Compound; Space group; Functional; Remark; Result
BaTe₃; P4̄2₁m; r2SCAN and r2SCAN+rVV10; signs depend on the cell's orientation; "Pockels coefficient r63 6.02 pm/V; Pockels coefficient r41 1.93 pm/V"
Cu₂ZnSiSe₂S₂; Fmm2; r2SCAN; signs depend on the cell's orientation; "Pockels coefficient r42 -1.39 pm/V; Pockels coefficient r23 -1.20 pm/V; Pockels coefficient r51 1.03 pm/V; Pockels coefficient r33 -0.72 pm/V; Pockels coefficient r13 0.66 pm/V"
Ag2Ga2TeSe3; C2; r2SCAN and r2SCAN+rVV10; signs depend on the cell's orientation; "Pockels coefficient r61 2.21 pm/V; Pockels coefficient r22 -1.16 pm/V"
ordered Zr₀.₇₅Ti₀.₂₅O₂; I4̄2m; r2SCAN; signs depend on the cell's orientation; "Pockels coefficient r41 -2.03 pm/V; Pockels coefficient r63 0.15 pm/V"
ordered Mg₀.₁₂₅Zn₀.₈₇₅O; Cm; r2SCAN; signs depend on the cell's orientation; "Pockels coefficient r33 0.11 pm/V; Pockels coefficient r23 -0.11 pm/V; Pockels coefficient r13 0.02 pm/V; Pockels coefficient r51 0.01 pm/V"
MgBe2S3; Cc; r2SCAN; signs depend on the cell's orientation; "Pockels coefficient r33 -0.78 pm/V; Pockels coefficient r11 0.31 pm/V; Pockels coefficient r21 -0.25 pm/V; Pockels coefficient r62 -0.22 pm/V; Pockels coefficient r42 0.10 pm/V; Pockels coefficient r51 0.10 pm/V"
CeHf₃O₈; P1; r2SCAN; signs depend on the cell's orientation; "Pockels coefficient r32 -6.35 pm/V; Pockels coefficient r22 5.60 pm/V; Pockels coefficient r12 -3.55 pm/V; Pockels coefficient r11 -3.07 pm/V; Pockels coefficient r33 2.49 pm/V; Pockels coefficient r43 -2.29 pm/V"